With rVV10, we obtain for Hf3S4Se2 (P3m1) a volume of the conventional unit cell (Z = 1) of 213.5 Å³.

With DFT (r2SCAN), we obtain for the lanthanum iron palladium nitride La2FePdN (P4/mmm) a volume of the unit cell of 101.3 Å³ and a number of formula units Z of 1.

Calculations on wurtzite AlP with r²SCAN+D3(BJ) yield a volume of the unit cell (4 atoms) of 81.38 Å³ and a volume per atom of 20.35 Å³.

Calculations on Co3CrMo2Pt3Ta3 (P-1) with PET-OMat-S (machine-learned potential) yield a unit-cell volume of 173.7 Å³, a number of formula units Z of 1 and a volume per atom of 14.47 Å³.